Simulation summary

DFT-PBEsol run on Hf3TiCN3 (space group Pm-3m) finished: volume of the unit cell (Z = 1) = 89.56 Å³, volume per atom = 11.20 Å³
HSEsol run on TiGaTa2C4 (space group P2/m) finished: volume of the unit cell (Z = 1) = 83.97 Å³
DFT-PBEsol run on MnCoAl2 (space group P4/mmm) finished: volume of the unit cell = 47.07 Å³, number of atoms in the cell = 4
mBEEF run on CsCaP (space group P4/nmm) finished: volume of the unit cell (Z = 2) = 215.5 Å³, volume per atom = 35.92 Å³
EAM (force field) run on TiNi4 (space group I4/m) finished: volume of the unit cell = 119.1 Å³, number of formula units Z = 2, volume per atom = 11.91 Å³
r²SCAN+rVV10 run on KCaI3 (space group R-3) finished: volume of the unit cell (hexagonal axes, 30 atoms) = 1314 Å³
DFT-PBEsol run on Zr2WPdSi4 (space group Pm) finished: volume of the unit cell (Z = 1) = 125.4 Å³
DFT-r2SCAN run on RhPd4Zn5 (space group P4/mmm) finished: volume of the unit cell (Z = 1) = 137.7 Å³, volume per atom = 13.77 Å³